Computed values

Task: estimate the r²SCAN result for amorphous hafnium lanthanum oxide (La/(Hf+La) = 0.36) (remark: a learned potential made the glass).
Answer: static dielectric constant 22.566